Mn3GeC (space group I4/mcm) | r2SCAN | ρλ along the worst axis 40.7 ×10⁻¹⁶ Ω m² | spin polarisation of the current -64 %
CuZr4Sc (space group P4/mmm, tetragonal) | r2SCAN | ρλ along the worst axis 50.5 ×10⁻¹⁶ Ω m²